Q: What does r²SCAN give for Ca3Zn2Al9 (space group Immm, No. 71)?
A: The G is 42.1 GPa, the Young's modulus is 103 GPa, the Poisson ratio is 0.22, the mass per unit volume is 2.97 g/cm3, the bulk modulus (K) is 61.9 GPa and the elastic anisotropy index Aᵁ is 0.07.

Task: estimate the r²SCAN result for Sc3CuGe3 (space group C2/m, No. 12).
Answer: G 65 GPa and Young's modulus 160 GPa

Q: What does r²SCAN give for SrCrO4 (space group I41/a)?
A: The G is 32.3 GPa and the Young's modulus is 85 GPa.

Experimentally, Dy(OH)3 (P63/m) has a density of 5780 kg/m³ (hexagonal).
Q: What does r²SCAN give for hexagonal Dy(OH)3 (space group P6_3/m, No. 176)?
A: The G is 36.3 GPa, the Young's modulus is 95.5 GPa, the Poisson ratio is 0.32, the mass per unit volume is 5.94 g/cm3, the bulk modulus (K) is 83.7 GPa and the elastic anisotropy index Aᵁ is 0.23.

Q: What does r²SCAN+U give for CrP3O9 (space group P2_1/c, No. 14)?
A: The G is 41.4 GPa, the Young's modulus is 99.2 GPa, the Poisson ratio is 0.20, the mass per unit volume is 2.50 g/cm3, the bulk modulus (K) is 53.5 GPa and the elastic anisotropy index Aᵁ is 0.50.

Q: What does r²SCAN give for Y3PdSn3 (space group C2/m, No. 12)?
A: The G is 40.6 GPa, the Young's modulus is 104 GPa, the Poisson ratio is 0.28, the mass per unit volume is 6.84 g/cm3, the bulk modulus (K) is 78.8 GPa and the elastic anisotropy index Aᵁ is 0.30.

Q: What does r²SCAN give for HfTaCo2 (space group Fm-3m, No. 225)?
A: The G is 72 GPa and the Young's modulus is 191 GPa.

Task: estimate the r²SCAN result for Ti5C4O (space group Immm, No. 71).
Answer: G 192 GPa, Young's modulus 460 GPa, Poisson ratio 0.20, mass per unit volume 5.01 g/cm3, bulk modulus (K) 255 GPa and elastic anisotropy index Aᵁ 0.01

Task: estimate the r²SCAN+rVV10 result for AcTiO3 (space group Pm-3m).
Answer: G 80 GPa and Young's modulus 210 GPa

Q: What does r²SCAN give for Ba2Ag3Al5 (space group Ibam)?
A: The G is 26.2 GPa, the Young's modulus is 67.9 GPa, the Poisson ratio is 0.30, the mass per unit volume is 5.15 g/cm3, the bulk modulus (K) is 55.9 GPa and the elastic anisotropy index Aᵁ is 0.77.

Q: What does r²SCAN give for ScMoN2 (space group P63/mmc)?
A: The G is 127 GPa and the Young's modulus is 330 GPa.

Task: estimate the r²SCAN result for Cr3FeAl2 (space group P4mm, No. 99).
Answer: G 100 GPa, Young's modulus 236 GPa, Poisson ratio 0.18, mass per unit volume 5.61 g/cm3, bulk modulus (K) 122 GPa and elastic anisotropy index Aᵁ 0.47